rock-salt caesium iodide by r2SCAN+rVV10 => theoretical minimum direct energy gap 4.45 eV [experiment: CsI (B2 (CsCl-type), Pm-3m): band gap 6.3 eV]
LuWN3 (Pna2_1, No. 33) by HSE => theoretical minimum direct energy gap 2.22 eV, theoretical band gap with SOC 2.21 eV
NpCm2O5 (R-3m, No. 166) by HSE => theoretical minimum direct energy gap 3.13 eV
dipotassium triselenide (Cmc2_1, No. 36) by HSE => theoretical minimum direct energy gap 1.63 eV
CeP2O7 (Pca2_1, No. 29) by HSE => theoretical minimum direct energy gap 3.34 eV
erbium nickelate perovskite (P2_1/c, No. 14) by r2SCAN+U (remark: 4f levels left out) => theoretical minimum direct energy gap 0.53 eV
trilithium niobate (I-43m, No. 217) by PBE0 => theoretical minimum direct energy gap 6.41 eV, crystal density 4.00 g/cm³
Zn3Al2Se6 (R3, No. 146) by HSE => theoretical minimum direct energy gap 2.85 eV